{"compound": "Ni20 P13 Y6", "space_group": "P6̄, hexagonal", "method": "r²SCAN", "worst-axis resistivity scaling figure of merit ρ_0 × λ [×10⁻¹⁶ Ω m²]": 43.2}
{"compound": "H5 La1 Pt1", "space_group": "C2/c, monoclinic", "method": "r²SCAN", "worst-axis resistivity scaling figure of merit ρ_0 × λ [×10⁻¹⁶ Ω m²]": 91.6}
{"compound": "Ti5 Zr1", "space_group": "P6̄2m, hexagonal", "method": "r²SCAN", "worst-axis resistivity scaling figure of merit ρ_0 × λ [×10⁻¹⁶ Ω m²]": 14.7}
{"compound": "Ba2 In7 Mg12", "space_group": "P3̄, trigonal", "method": "r²SCAN", "worst-axis resistivity scaling figure of merit ρ_0 × λ [×10⁻¹⁶ Ω m²]": 32.6}
{"compound": "Co1 Rh1 Si2 Y1", "space_group": "I4̄m2, tetragonal", "method": "r²SCAN", "worst-axis resistivity scaling figure of merit ρ_0 × λ [×10⁻¹⁶ Ω m²]": 19.4}
{"compound": "Cr1 Ta5", "space_group": "C2/m, monoclinic", "method": "r²SCAN", "worst-axis resistivity scaling figure of merit ρ_0 × λ [×10⁻¹⁶ Ω m²]": 12.9}
{"compound": "BaNiRhGe2", "space_group": "I-4m2", "method": "r²SCAN", "worst-axis resistivity scaling figure of merit ρ_0 × λ [×10⁻¹⁶ Ω m²]": 45.5, "spin polarization of the current [%]": 14}
{"compound": "Cr3 Ni1", "space_group": "Cmmm, orthorhombic", "method": "r²SCAN", "worst-axis resistivity scaling figure of merit ρ_0 × λ [×10⁻¹⁶ Ω m²]": 22.0}
{"compound": "ScZrCo", "space_group": "Cm", "method": "r²SCAN", "worst-axis resistivity scaling figure of merit ρ_0 × λ [×10⁻¹⁶ Ω m²]": 49.1}
{"compound": "FrCuAm2S4", "space_group": "Cmcm", "method": "r2SCAN+rVV10", "worst-axis resistivity scaling figure of merit ρ_0 × λ [×10⁻¹⁶ Ω m²]": 96.7, "spin polarization of the current [%]": 100}
{"compound": "As1 Se1 U1", "space_group": "P4/nmm, tetragonal", "method": "r²SCAN", "worst-axis resistivity scaling figure of merit ρ_0 × λ [×10⁻¹⁶ Ω m²]": 405, "spin polarization of the current [%]": -83}
{"compound": "Mn4 Nb1 Ni15", "space_group": "P4/mmm, tetragonal", "method": "r²SCAN", "worst-axis resistivity scaling figure of merit ρ_0 × λ [×10⁻¹⁶ Ω m²]": 35.5, "spin polarization of the current [%]": 12}
{"compound": "Ba3 I2 P1", "space_group": "C2/m, monoclinic", "method": "r2SCAN+rVV10", "worst-axis resistivity scaling figure of merit ρ_0 × λ [×10⁻¹⁶ Ω m²]": 42.7}
{"compound": "Co2 Zn1", "space_group": "C2/m, monoclinic", "method": "r²SCAN", "worst-axis resistivity scaling figure of merit ρ_0 × λ [×10⁻¹⁶ Ω m²]": 13.7, "spin polarization of the current [%]": 82}
{"compound": "Ba3SrIr", "space_group": "Cc", "method": "r2SCAN+rVV10", "worst-axis resistivity scaling figure of merit ρ_0 × λ [×10⁻¹⁶ Ω m²]": 85.9, "spin polarization of the current [%]": -3}
{"compound": "Ba1 Ga1 Zn1", "space_group": "C2/m, monoclinic", "method": "r²SCAN", "worst-axis resistivity scaling figure of merit ρ_0 × λ [×10⁻¹⁶ Ω m²]": 30.4}
{"compound": "Nb1 Pd6 Ta1", "space_group": "Pmm2, orthorhombic", "method": "r²SCAN", "worst-axis resistivity scaling figure of merit ρ_0 × λ [×10⁻¹⁶ Ω m²]": 23.6}
{"compound": "Cr1 Mn2 Te4", "space_group": "Imma, orthorhombic", "method": "r2SCAN+rVV10", "worst-axis resistivity scaling figure of merit ρ_0 × λ [×10⁻¹⁶ Ω m²]": 38.8, "spin polarization of the current [%]": 100}
{"compound": "P1 Pd5 Sn1", "space_group": "P4/mmm, tetragonal", "method": "r²SCAN", "worst-axis resistivity scaling figure of merit ρ_0 × λ [×10⁻¹⁶ Ω m²]": 14.3}
{"compound": "Al2 Ba1 Pt1", "space_group": "R3̄m, rhombohedral", "method": "r²SCAN", "worst-axis resistivity scaling figure of merit ρ_0 × λ [×10⁻¹⁶ Ω m²]": 35.4, "spin polarization of the current [%]": 6}
{"compound": "Au1 Cu1 Ga4", "space_group": "P4/mmm, tetragonal", "method": "r²SCAN", "worst-axis resistivity scaling figure of merit ρ_0 × λ [×10⁻¹⁶ Ω m²]": 12.4}
{"compound": "Ti9Fe2Ru18B8", "space_group": "P4/mbm", "method": "r²SCAN", "worst-axis resistivity scaling figure of merit ρ_0 × λ [×10⁻¹⁶ Ω m²]": 112}
{"compound": "C₈H₃ClN₃OS₄", "space_group": "Pna2₁, orthorhombic", "method": "r2SCAN+rVV10", "worst-axis resistivity scaling figure of merit ρ_0 × λ [×10⁻¹⁶ Ω m²]": 399, "spin polarization of the current [%]": 58}
{"compound": "ScRhGe", "space_group": "Ima2", "method": "r²SCAN", "worst-axis resistivity scaling figure of merit ρ_0 × λ [×10⁻¹⁶ Ω m²]": 128}